- Ta3Mn3C in P4mm: r²SCAN largest atomic moment 3.72 μB, magnetisation 0.31 T, size of the spin polarisation at Fermi level 17 %, lead of parallel spins over the best other order -97 meV per magnetic atom
- monoclinic Sr2Fe2O5 in C2/c: r²SCAN+rVV10 largest atomic moment 3.54 μB, magnetisation 0.00 T, lead of parallel spins over the best other order -380 meV per magnetic atom [experiment: Sr2Fe2O5 (Pnma): ordered moment 4.5 μB (for Fe, 77 K)]
- hexagonal NiMnO3 in P6_322: r²SCAN largest atomic moment 2.51 μB, magnetisation 0.24 T, lead of parallel spins over the best other order -118 meV per magnetic atom [experiment: NiMnO3 (R-3): ordered moment 2.2 μB (for Mn, neutron diffraction); NiMnO3 (ilmenite, R-3): saturation magnetisation 0.126 T (298 K)]
- orthorhombic Sr7Ti9P4O16 in Amm2: r²SCAN largest atomic moment 0.36 μB, magnetisation 0.00 T, size of the spin polarisation at Fermi level 0.0 %, lead of parallel spins over the best other order -11 meV per magnetic atom